Calculated properties

Q: What does SevenNet-0 (machine-learned potential) give for NaCl-type GdN?
A: The unit cell volume is 124.9 Å³ and the number of formula units Z is 4.

Task: estimate the DFT (LDA) result for beta-PtI2.
Answer: unit cell volume (Z = 4) 341.0 Å³

Task: estimate the DFT-PBE result for lithium niobite (NbLiO2).
Answer: unit cell volume 77.75 Å³ and number of formula units Z 2

Q: What does DFT-PBEsol give for WC-type HfS (P-6m2, #187)?
A: The unit cell volume (2 atoms) is 33.18 Å³.

Q: What does r2SCAN+rVV10 give for monoclinic Ta3SiBi2 (C2, #5)?
A: The cell volume V (Z = 24) is 3342 Å³.

Task: estimate the DFT-r2SCAN result for Sr5Se2S2Te (Cm).
Answer: unit cell volume 618.6 Å³ and number of atoms in the cell 20

Q: What does SevenNet-l3i5 (machine-learned potential) give for cubic B4P3N (P-43m, #215)?
A: The volume of the conventional unit cell is 81.41 Å³, the number of atoms in the cell is 8 and the volume per atom is 10.18 Å³.

Q: What does DFT-r2SCAN give for tetragonal Au2AgGd2 (I4mm, #107)?
A: The volume of the unit cell is 224.1 Å³, the number of formula units Z is 2 and the volume per atom is 22.41 Å³.

Q: What does DFT-HSE06 give for monoclinic Ti3SiGe5 (C2, #5)?
A: The volume of the conventional unit cell (18 atoms) is 275.8 Å³.

Q: What does DFT-r2SCAN give for orthorhombic PtSr2O4 (Cmmm, #65)?
A: The cell volume is 237.0 Å³ and the number of formula units Z is 2.

Q: What does DFT-r2SCAN give for BaInGe4N7 (P63mc)?
A: The cell volume V is 338.0 Å³, the number of atoms in the cell is 26 and the volume per atom is 13.00 Å³.

Q: What does DFT-r2SCAN give for orthorhombic Li2SiAs2 (Fdd2, #43)?
A: The volume of the conventional unit cell (40 atoms) is 778.8 Å³.